First-principles data

[HSE06 hybrid DFT] CoCs2O3 (space group Cmce): computed least direct gap = 3.10 eV